DFT results

Crystal  Symmetry  Theory  Result
Ga4TeSe2S  Cm  PBE  unit cell volume 406.6 Å³; number of atoms in the cell 16
SrPdCuZn  R3m  r2SCAN  cell volume (hexagonal axes, 12 atoms) 257.2 Å³